When Ag₂ZnI₄ (Pmn2₁) is calculated with HSE, the electronic permittivity is 4.30, the refractive index is 2.07, the birefringence is 0.048, the reflectance below the gap is 0.122 and the electronic polarisability is 30.4 Å³ per formula unit. We ran r²SCAN on CaNi₂Si₃ (C2/m) and found that its unscreened plasma energy of free electrons is 3.89 eV, its least unscreened plasma energy over polarisations is 2.12 eV, its lowest plasmon is 17.27 eV, its sunlight absorbed by an opaque piece is 43 %, its daylight through a 10 nm film is 27 % and its width of hyperbolic range is 0.00 eV. We ran HSE on RbNdTe₂ (R3̄m) (remark: 4f levels left out) and found that its theoretical least direct gap is 2.69 eV, its theoretical band gap with spin-orbit coupling is 1.62 eV and its theoretical least direct gap with spin-orbit coupling is 2.48 eV. We ran HSE on NiV₂O₆ (P1̄) and found that its theoretical band gap is 3.2 eV. We ran r²SCAN on TaNi2Ir (I4/mmm) and found that its density is 15.60 g/cm³, its energy above competing phases is 80 meV/atom, its cohesive energy is 6.48 eV/atom and its states at Fermi level is 0.58 per eV per atom. We ran r2SCAN+rVV10 on half-Heusler LiCdSb and found that its mean phonon frequency (Li) is 246 cm-1, its mean phonon frequency (Cd) is 90 cm-1 and its mean phonon frequency (Sb) is 110 cm-1. When Ba2Rh (P63mc) is calculated with r2SCAN+rVV10, the mean Bader charge (Ba) is 0.85 e and the mean Bader charge (Rh) is -1.70 e. We ran r2SCAN+rVV10 on the Hf₅Ge₃(101̄0) (P6₃/mcm)/WSe₂(0001) (P6₃/mmc) interface and found that its shortest distance across is 2.68 Å and its interface dipole is -0.46 eV.